Simulation summary

orthorhombic hafnia (Pca2_1, No. 29), magnesium replacing hafnium paired with magnesium replacing hafnium
functional: HSE06
remark: the host may rearrange around Mg_Hf–Mg_Hf(0); shallow levels aren't counted
upper limit of the stable charge-state range: 0 e